Calculated properties

formula, space group, theory, result
orthorhombic AlAsB3P3, Pmm2, PET-MAD-S 1.6 (machine-learned potential), volume of the conventional unit cell (Z = 1) 112.1 Å³
Sn5CdSe6, C2/m, PET-MAD-S 1.6 (machine-learned potential), volume of the conventional unit cell 641.7 Å³; number of atoms in the cell 24; volume per atom 26.74 Å³
orthorhombic MoTa, Cmmm, GGA-PBE, volume of the conventional unit cell (Z = 2) 67.60 Å³
TiTaSi4, Amm2, PET-OMAD-S (machine-learned potential), volume of the conventional unit cell (Z = 2) 170.7 Å³; volume per atom 14.22 Å³
cubic Cu3NaO12Os4, Im-3, r²SCAN+U, volume of the conventional unit cell 413.2 Å³; number of formula units Z 2
rhombohedral GeIrRu3Si3, R3, PET-OMat-S (machine-learned potential), volume of the conventional unit cell (hexagonal axes) 330.5 Å³; number of formula units Z 3
rhombohedral Co3GePdSi3, R3, HSE06, volume of the conventional unit cell (hexagonal axes) 279.0 Å³; number of formula units Z 3
Gd2MoO4N, C2/m, GGA-PBE, volume of the conventional unit cell 443.2 Å³; number of formula units Z 4
orthorhombic As3Co2Mn3Ru, Amm2, r²SCAN, volume of the conventional unit cell 246.8 Å³; number of formula units Z 2
NaPb4Ta3O12, Im-3m, r²SCAN+rVV10, volume of the conventional unit cell 537.3 Å³; number of formula units Z 2
cubic O6Ru2SnSr, Fm-3m, SevenNet-0 (machine-learned potential), volume of the conventional unit cell (Z = 4) 501.2 Å³
rhombohedral GeSb2Se2Te2, R-3m, PET-OMAD-S (machine-learned potential), volume of the conventional unit cell (hexagonal axes) 543.1 Å³; number of atoms in the cell 21; volume per atom 25.86 Å³
rhombohedral Au2Mg4Pd, R-3m, HSE06, volume of the conventional unit cell (hexagonal axes) 395.3 Å³; number of atoms in the cell 21
Ge2P2S6, R-3, r²SCAN+rVV10, "volume of the conventional unit cell (hexagonal axes, 30 atoms) 663.9 Å³"
trigonal Hf2N6TaZr3, P3m1, AM05, volume of the conventional unit cell (12 atoms) 137.1 Å³
hexagonal ThSi2 (thorium disilicide), P6/mmm, HSE06, volume of the conventional unit cell (Z = 1) 60.66 Å³
trigonal AgAl5, P-3m1, r²SCAN+SOC, volume of the conventional unit cell (Z = 1) 96.87 Å³
monoclinic CuHgO2, C2/m, HSE06, volume of the conventional unit cell 116.4 Å³; number of atoms in the cell 8
tetragonal ordered LuSe0.5S0.5, P4/mmm, vdW-DF-cx, volume of the conventional unit cell (4 atoms) 81.88 Å³; volume per atom 20.47 Å³
cubic La2PdRu, Fm-3m, GGA-PBEsol, volume of the conventional unit cell (Z = 4) 359.5 Å³; volume per atom 22.47 Å³
SrCdPF, P4/nmm, r²SCAN, volume of the conventional unit cell (Z = 2) 161.8 Å³; volume per atom 20.23 Å³
TcIr4, I4/m, revTPSS, volume of the conventional unit cell 139.7 Å³; number of formula units Z 2; volume per atom 13.97 Å³
rock-salt lithium hydride, -, r²SCAN, volume of the conventional unit cell (8 atoms) 65.48 Å³
monoclinic CoNi4Rh2Ru5, Cm, SevenNet-0 (machine-learned potential), volume of the conventional unit cell 307.8 Å³; number of atoms in the cell 24; volume per atom 12.82 Å³
orthorhombic Sc2Se2Te, Immm, SG4, volume of the conventional unit cell 256.2 Å³; number of atoms in the cell 10
monoclinic PtSe4Zr, C2/m, r²SCAN+rVV10, volume of the conventional unit cell (Z = 2) 287.7 Å³
orthorhombic Ge3Ni4Te, Pmm2, r²SCAN, volume of the conventional unit cell (8 atoms) 118.2 Å³; volume per atom 14.77 Å³
rhombohedral CdHgO7Zn5, R3m, r²SCAN, "volume of the conventional unit cell (hexagonal axes, Z = 3) 547.6 Å³"
trigonal Bi2Te3Y4, P-3m1, r²SCAN+rVV10, volume of the conventional unit cell 299.4 Å³; number of formula units Z 1
tetragonal O4Sr2Ta, I4/mmm, r²SCAN+D3(BJ)-ATM, volume of the conventional unit cell (Z = 2) 202.3 Å³; volume per atom 14.45 Å³
rhombohedral AgI3, R-3m, r²SCAN0, volume of the conventional unit cell (hexagonal axes) 478.1 Å³; number of atoms in the cell 12
NaNiO2, P21/c, PET-OMat-S (machine-learned potential), volume of the conventional unit cell 81.66 Å³; number of formula units Z 2